formula, symmetry, method, remark, result
Co3Ge, P63/mmc, r²SCAN, -, unit cell volume 90.30 Å³; number of atoms in the cell 8
FeCuGa2, P4/mmm, r²SCAN, doubtful: it relaxed to a cell whose proportions differ from the given one's by over 8%, unit cell volume 52.50 Å³; number of formula units Z 1
Li₂KP, No. 59, r²SCAN, -, unit cell volume (Z = 2) 173.4 Å³
GaAl₂N₃, No. 139, PET-MAD-S 1.6 (machine-learned potential), -, unit cell volume 103.6 Å³; number of atoms in the cell 12
ZnRuFeTa, No. 216, r²SCAN, -, unit cell volume 224.3 Å³; number of formula units Z 4
GaRhRuZr, No. 216, GGA-PBEsol, -, unit cell volume (16 atoms) 241.7 Å³
Ge3SiC2, P3m1, GGA-PBEsol, -, unit cell volume 99.04 Å³; number of formula units Z 1
Ga₂SrSiO₆, No. 15, r²SCAN, -, unit cell volume (40 atoms) 543.2 Å³
LaAcNiGaO6, Cm, r2SCAN+U, -, unit cell volume (20 atoms) 239.0 Å³
Pb₂RuLiO₆, No. 146, MACE-MPA-0 (machine-learned potential), doubtful: it relaxed to a cell whose proportions differ from the given one's by over 8%, unit cell volume (hexagonal axes) 422.6 Å³; number of formula units Z 3
NaCuZrTe3, Pnma, r2SCAN+rVV10, -, unit cell volume (Z = 4) 646.8 Å³
MnCuO₂, No. 12, BLYP, -, unit cell volume 99.60 Å³; number of atoms in the cell 8
Ti₄CdCaO₈, No. 38, GGA-PBEsol, -, unit cell volume (28 atoms) 293.5 Å³
cubic PbRbBr₃, No. 221, GGA-PBEsol, -, unit cell volume (Z = 1) 201.4 Å³
SrPd2Al, R-3m, PET-OMat-S (machine-learned potential), -, unit cell volume (hexagonal axes) 270.7 Å³; number of atoms in the cell 12
BCT-ZnO, -, LDA, -, unit cell volume 95.08 Å³; number of formula units Z 4
AlGeTe3, R-3, r2SCAN+D4, -, unit cell volume (hexagonal axes) 893.7 Å³; number of formula units Z 6
Lu2Cu2SrPbTe6, Amm2, HSE, -, unit cell volume (Z = 2) 694.0 Å³; volume per atom 28.92 Å³
monoclinic HfO₂, -, MACE-MPA-0 (machine-learned potential), -, unit cell volume 141.0 Å³; number of formula units Z 4
Nb2BN, R-3m, r²SCAN, -, "unit cell volume (hexagonal axes, Z = 6) 271.7 Å³"
Ag₅In₃, No. 6, GGA-PBEsol, -, unit cell volume (8 atoms) 151.2 Å³
Sc2Ge2S5, P-3m1, LDA, -, unit cell volume (9 atoms) 174.6 Å³
Zr₃GeP, No. 2, r2SCAN+rVV10, -, unit cell volume (20 atoms) 399.8 Å³
Si-III, -, GFN1-xTB (tight binding), -, unit cell volume (16 atoms) 323.1 Å³
rock salt PbSe, No. 225, r2SCAN+SOC, -, unit cell volume (8 atoms) 234.3 Å³
RbAg2SbS4, P3221, LAK, -, unit cell volume (24 atoms) 678.2 Å³
LiB₄CN₃, No. 63, r²SCAN, -, unit cell volume 343.1 Å³; number of formula units Z 4
SnSb₂Te₃, No. 164, r2SCAN+rVV10, -, unit cell volume 382.4 Å³; number of formula units Z 2
La₆Sb₃Se₂S, No. 12, TM, -, unit cell volume (24 atoms) 736.7 Å³; volume per atom 30.70 Å³
Zr₂PbBaO₆, No. 25, LDA, -, unit cell volume (Z = 1) 142.9 Å³
RhRu, No. 187, r²SCAN, -, unit cell volume 27.20 Å³; number of formula units Z 1; volume per atom 13.60 Å³
InAu₂BaGe, No. 129, r²SCAN, -, unit cell volume (10 atoms) 242.6 Å³